First-principles data

| Formula | Symmetry | Case | Functional | Remark | Result |
|---|---|---|---|---|---|
| C16H26N2O7 | P1, #1 | - | r²SCAN+rVV10 | - | elastic constant (C11) 59.0 GPa; elastic constant (C12) 10.0 GPa; elastic constant (C13) 7.2 GPa; elastic constant (C22) 22.3 GPa; elastic constant (C23) 8.2 GPa; elastic constant (C33) 26.4 GPa |
| SrTeO4 | Pbcn | Cl on O's site, site 8d at 0.21 0.33 0.13 | r²SCAN with HSE06 band edges | further charges may be stable | emission width at 300 K (hole capture at charge -1) 0.66 eV |
| P4Pb2SiSn | I-4, #82 | - | DFT-HSE06 | - | density 5.734 g/cm³; mean distance to the nearest neighbour 2.450 Å; lattice constant a 6.821 Å; lattice constant c 8.529 Å; mean distance from the Pb site to its 4 nearest neighbours 2.953 Å |
| C4H8N2O4 | C2/m, #12 | +2.4% shear deformation between [100] and [010] | GLLB-SC | doubtful | electron effective mass 2.23 electron masses |
| CrGaO6Pd | P42nm, #102 | temperature: 300 K | DFT-r2SCAN | - | cubic forces at classical thermal displacements percent of harmonic 13; four phonon percent of heat carrying phonons scattering 4; tunnelling percent of conductivity 3 |
| Al2GaPdSr2 | P-6m2, #187 | - | BLYP | - | formation energy -0.7 eV per atom |
| CI14Zr6 | Cmce, #64 | - | r²SCAN+rVV10 | - | hole mass (along a) 1.7 m_e; hole mass (along c) 1.9 m_e; hole mass (along b) 13 m_e |
| S3SrTe | P21/m, #11 | - | r²SCAN+rVV10 | - | field gradient Vzz (Sr) -4.26 ×10²¹ V/m²; field gradient's asymmetry (Sr) 0.00; quadrupole coupling size (Sr) 31.4 MHz; highest NQR line (Sr) 5.24 MHz; field gradient Vzz (Te) -17.1 ×10²¹ V/m²; field gradient's asymmetry (Te) 0.18 |
| Cu2LaNSn | Cmcm, #63 | - | DFT-r2SCAN | - | absorption of a small sphere in water (400 to 700 nm) 17 μm²/μm³; absorption of a small sphere in water (700 to 1350 nm) 7.5 μm²/μm³ |
| Ga6InSb7 | P1, #1 | neutral Ga monovacancy (site 1 of 6), 28 atoms per supercell | DFT (LDA) | - | calculated gap between filled and empty levels 0.000 eV |
| Br5MnSrTl | C2/c, #15 | - | r²SCAN+U+rVV10 | - | electron mass (at 8° from [101]) 1.1 m_e; electron mass (at 14° from [10−1]) 1.5 m_e; electron mass (along b) 4.5 m_e |
| NaO3Re | P4/mbm, #127 | - | DFT-HSE06 | the magnetic order is undecided | magnetic moment 0.0 μB per atom |
| CFeY3 | Cmcm, #63 | double counting: fixed, bands: pbesol, kelvin: 600 | PBEsol+DMFT at 600 K with a fixed double counting | - | magnetic ions' share of the states at the poorer edge of the gap by DMFT, taken as 0 if there is no gap or a wide band sets it 0.00 % |
| defect chalcopyrite ZnIn2Te4 (100) on top of tetragonal AlInAs2 (100) [zincblende (110)] | - | - | r²SCAN+rVV10 with HSE06 band edges | - | valence offset (film less substrate) 0.29 eV; conduction offset (film less substrate) 0.33 eV |
| PdV4S8 | P63/mmc | - | DFT-r2SCAN | - | magnetic moment 0.0 μB per atom |
| Se2Sn | Pnma, #62 | - | DFT-r2SCAN | - | bulk modulus 29 GPa |
| Li2MnI5 | Cm | - | r²SCAN+U+rVV10 | - | formation energy -0.9 eV per atom |
| LiPr2OsO6 | P21/c | at 300 K | DFT-r2SCAN | - | lattice thermal conductivity (a) 3.8 W/(m K); lattice thermal conductivity (b) 2.8 W/(m K); lattice thermal conductivity (c) 4.1 W/(m K) |
| S2SnTi | R-3m, #166 | - | DFT-HSE06 | - | calculated band gap 0.0 eV |
| Al3Ba2Ca3Ge4 | P-62m, #189 | - | DFT-r2SCAN | metallic, and in good metals electrons carry most of the heat | bulk over shear modulus 1.71; longitudinal sound speed 4.47 km/s; transverse sound speed 2.56 km/s; mean sound speed 2.85 km/s; Debye temperature 281 K; minimum lattice thermal conductivity 0.59 W/(m K) |
| CdMg14O16Zn | P4/mmm, #123 | temperature: 300 K | DFT-r2SCAN | - | frequency below which heat is carried (50%) 65 cm-1; frequency below which heat is carried (90%) 269 cm-1 |
| Fe7InN2 | P4/mmm, #123 | - | DFT-PBEsol | - | formation energy -0.1 eV per atom |
| anatase TiO2 | I41/amd | interstitial Si | DD-RSH-CAM | - | transition level above valence band (+4/+3) 4.10 eV |
| Ag3FeO8V2 (100) surface | C2/c, #15 | AgO (out of AgVO2) termination above VO (out of AgVO2) and O | r²SCAN+U | - | tensile surface stress averaged over directions 0.3 N/m |